Computed values

Task: estimate the r²SCAN result for LaWN3 (lanthanum tungsten nitride) (Pmc21).
Answer: mean electron effective mass 0.35 electron masses

Q: What does HSE give for MgAlInGeO6 (R3) (fixed MgAlInSnO6 cell)?
A: The mean electron effective mass is 0.28 electron masses.

Task: estimate the r²SCAN result for MgSi2B12 (Pnma).
Answer: mean electron effective mass 0.73 electron masses

Task: estimate the AM05 result for Sb2OSeS (P1).
Answer: mean electron effective mass 0.24 electron masses